First-principles data

| Formula | Symmetry | Method | Result |
|---|---|---|---|
| orthorhombic Ba₂CeO₄ | Imma, #74 | r²SCAN | unit cell volume (28 atoms) 585.2 Å³ |
| WC-type MoN | - | PET-MAD-S 1.6 (machine-learned potential) | unit cell volume (2 atoms) 20.20 Å³ |
| hexagonal HfTaV₃W | P6₃mc, #186 | r²SCAN | conventional cell volume 192.0 Å³; number of formula units Z 2; volume per atom 16.00 Å³ |
| tetragonal AgNi₂VS₄ | P4̄2m, #111 | MACE-MPA-0 (machine-learned potential) | unit-cell volume 168.1 Å³; number of atoms in the cell 8 |
| monoclinic SbBrF₂ | P2₁, #4 | r2SCAN+D4 | conventional cell volume (8 atoms) 188.0 Å³; volume per atom 23.50 Å³ |
| orthorhombic LiZnVO₄ | Cmcm, #63 | r²SCAN | cell volume 299.9 Å³; number of atoms in the cell 28 |
| monoclinic Nb₂SnTe₆ | C2/m, #12 | rVV10 | cell volume V 540.6 Å³; number of formula units Z 2 |
| tetragonal K₄SSe | P4/mmm, #123 | MS2 | unit cell volume 212.1 Å³; number of formula units Z 1 |